Simulation summary

We ran DFT (r2SCAN) on Ti₆Rh₂N [P2₁/c] and found that its electron count per formula unit in the interstitial region is 0.11.
When Sc7Sn3 [Immm] is calculated with DFT (r2SCAN), the electron count per formula unit in the interstitial region is 0.10.
We ran DFT (r2SCAN) on LaY₂Ag [P4mm] and found that its electron count per formula unit in the interstitial region is 0.15.